First-principles data

With r2SCAN+rVV10, we obtain for Ag3Br2Cl [P3m1, No. 156] a mean Bader charge (Ag) of 0.52 e, a mean Bader charge (Br) of -0.48 e and a mean Bader charge (Cl) of -0.58 e.
Calculations on niobium(IV) oxide [P21/c, No. 14] with r2SCAN yield a Frohlich mass (hole) of 2.5 m_e and a Frohlich mass (electron) of 0.68 m_e.
Calculations on PtFe2 [I41/amd, No. 141] with r2SCAN yield a log moment slope with log volume of 0.47 and a hydrostatic bulk modulus of 194 GPa.
Calculations on AgPdNi [P4/nmm, No. 129] with r2SCAN yield an interband ε2 (3 eV) of 9.3 and an interband ε2 (5 eV) of 4.3.
Calculations on CaPt4P6 [C2/c] with r2SCAN shifted to the HSE06 gap yield a theoretical onset above band gap of 0.33 eV, an onset of direct absorption at 10 per μm of 1.67 eV, a direct absorption at 589 nm of 21 per μm and an efficiency of an ideal solar cell 0.5 μm thick by direct absorption of 16.5 %.
Calculations on Sn4AsSe3 [I4/mmm, No. 139] with r2SCAN+rVV10 yield an interband ε2 (0.5 eV) of 51, an interband ε2 (0.75 eV) of 22, an interband ε2 (1 eV) of 19, an interband ε2 (1.25 eV) of 18, an interband ε2 (1.5 eV) of 27 and an interband ε2 (2 eV) of 43.
Calculations on Sr6Te5Se [C2/m, No. 12] with r2SCAN+rVV10 yield a shear modulus of 24.3 GPa, a Young's modulus of 60.0 GPa, a Poisson ratio of 0.24, a density of 4.79 g/cm³, a hydrostatic bulk modulus of 37.9 GPa and a universal anisotropy index of 0.92.
With r2SCAN+rVV10, we obtain for Sc5KSe8 [C2/m, No. 12] a mean Bader basin volume (K) of 24.5 Å³, a mean Bader basin volume (Sc) of 10.7 Å³ and a mean Bader basin volume (Se) of 34.3 Å³.
Calculations on Zn2Mn3O8 [P63mc] with r2SCAN+U yield a rms displacement along one axis at 298 K (Zn) of 0.073 Å, a rms displacement along one axis at 298 K (Mn) of 0.058 Å and a rms displacement along one axis at 298 K (O) of 0.071 Å.
Calculations on Mo2Ca3O7 [Cc, No. 9] with r2SCAN+U yield a nearest neighbours (Mo–O) of 1.99 Å and a nearest neighbours (Ca–O) of 2.27 Å.
With derived from HSE06, and from a hydrogen-like model (on r2SCAN's band mass), and from the study of a defect (r2SCAN, against HSE06's band edges), we obtain for the Mg_Na defect in NaB3 [P4/mbm, No. 127] a formation energy of the ionised donor at the conduction-band bottom of 1.72 eV.
With r2SCAN+U+rVV10, we obtain for Fe2BiCl8 [C2/m, No. 12] a volume of 27.4 Å³/atom.
With r2SCAN+rVV10, we obtain for BaAl2S4 [Cccm] a percent change of axes for 1 percent of volume (a) of 0.19, a percent change of axes for 1 percent of volume (b) of 0.42 and a percent change of axes for 1 percent of volume (c) of 0.39.
Calculations on VMgCsI6 [C2, No. 5] with r2SCAN+U+rVV10 shifted to the HSE06 gap yield a theoretical onset above band gap of 0.14 eV, an onset of direct absorption at 10 per μm of 3.22 eV, a direct absorption at 589 nm of 3.5 per μm and an efficiency of an ideal solar cell 0.5 μm thick by direct absorption of 20.8 %.
Calculations on BaSr3AsBiO [I4mm, No. 107] with PBEsol (remark: doubtful) yield a static permittivity of 25.0.
Calculations on the C_Al–V_Al complex in sapphire (aluminum(III) oxide) with HSE06 (remark: the host may rearrange around C_Al–v_Al(-7); C_Al–v_Al(-7) may not be converged) yield a metastable transition level above valence band (-6/-7) of 7.05 eV and a metastable transition level below conduction band (-6/-7) of 1.06 eV.